DFT results

NiPt (R-3m) | r2SCAN+SOC | platinum orbital moment m$_{orb}$ for S ∥ a 0.055 μB
CuO (P4$_2$/mmc) | r2SCAN+SOC | orbital magnetic moment of copper with spins along c 0.019 μB | orbital magnetic moment of copper with spins along [110] 0.042 μB